Q: What does MACE-MPA-0 (machine-learned potential) give for SnPtO4 [No. 109]?
A: The unit cell volume is 288.1 Å³ and the number of atoms in the cell is 24.

Task: estimate the r²SCAN+rVV10 result for Rb2Cu3NpF12 [No. 5].
Answer: volume of the conventional unit cell (36 atoms) 557.3 Å³

Q: What does HSE06 give for Ra2AcNbO6 [P21]?
A: The cell volume V is 349.2 Å³ and the number of formula units Z is 2.

Task: estimate the r²SCAN+rVV10 result for LiAg3HfTe4 [No. 215].
Answer: conventional cell volume (Z = 1) 267.1 Å³

Q: What does PBEsol give for B19 TiAu [No. 51]?
A: The volume of the conventional unit cell (Z = 2) is 64.94 Å³ and the volume per atom is 16.24 Å³.

Q: What does SevenNet-l3i5 (machine-learned potential) give for TiTaO4 [No. 65]?
A: The volume of the conventional unit cell (12 atoms) is 137.6 Å³ and the volume per atom is 11.47 Å³.

Task: estimate the HSE06 result for Th2AsON [Cmme].
Answer: cell volume (20 atoms) 390.0 Å³

Task: estimate the HSE06 result for CsRbPdS2 [No. 44].
Answer: volume of the conventional unit cell (Z = 2) 281.3 Å³